Computed values

1. Pt3Y5 [P4/ncc]: DFT-r2SCAN root-mean-square Fermi speed ⟨v_F²⟩^(1/2) 2.43 10⁵ m/s
2. As5Cd6Cs2 [R-3m]: DFT-r2SCAN root-mean-square Fermi speed ⟨v_F²⟩^(1/2) 2.27 10⁵ m/s, plasma frequency anisotropy ωp,mid/ωp,min 3.5
3. FeSnTi [F-43m]: DFT-r2SCAN root-mean-square Fermi speed ⟨v_F²⟩^(1/2) 4.11 10⁵ m/s, majority-minus-minority spin difference in the squared Drude plasma frequency Δ(ω_p²) 0.2 eV²
4. AlC3Nb4 MAX phase: DFT-r2SCAN root-mean-square Fermi speed ⟨v_F²⟩^(1/2) 4.11 10⁵ m/s